| Compound | Space group | Functional | Bulk modulus [GPa] |
|---|---|---|---|
| La-Ni-Ru-Sn compound La2Ni3RuSn4 | P-4m2, #115 | r2SCAN | 107 |
| CoAsS | Pmn21, #31 | r2SCAN | 141 |
| NaHSO4 | P21/c, #14 | r2SCAN | 31 |
| Mg2Pd9Cu | P4/mmm | r2SCAN | 154 |
| Ca-Zn-Al compound CaZnAl3 | I4mm, #107 | r2SCAN | 67 |
| half-Heusler TiNiGe | F-43m | r2SCAN | 160 |
| CuGaTeSe | I212121, #24 | r²SCAN+rVV10 | 64 |
| cobalt germanide Co2Ge3 | C2/c, #15 | r2SCAN | 131 |